DFT results

Formula & Space group & System & Theory & Remark & Result \\
\hline
inverse weberite MnFeF5·2H2O & - & - & HSE06 hybrid DFT & - & theoretical band gap 2.58 eV \\
ZrBe2 & P6/mmm, #191 & dilute V solute & r2SCAN meta-GGA & it replaces Zr; Another defect let the crystal relax to a form that is 5 meV per atom lower, so the crystal may be unstable, though in a metal so small a gain may come from the sampling of k-points; with a chemical potential of 0.0 eV for the replaced atom & solution energy relative to the elemental solute 0.93 eV \\
SeBr2Cl3F6 & C2/m, #12 & - & r2SCAN+rVV10 & - & free-carrier plasma frequency 2.99 eV; RMS Fermi velocity 8.65 ×10⁵ m/s; ρ0λ product 49.2 ×10⁻¹⁶ Ω m²; minimum plasma frequency 0.06 eV; maximum plasma frequency 4.58 eV; product of resistivity and electron mean free path along the most favourable axis 23.2 ×10⁻¹⁶ Ω m² \\
BiCuS2(001) (Pnma) grown on LaP(100) (Fm-3m) & - & - & r2SCAN+rVV10 with HSE06 band edges & - & Ev(BiCuS2) - Ev(LaP) -1.09 eV; Ec(BiCuS2) - Ec(LaP) 0.0350 eV \\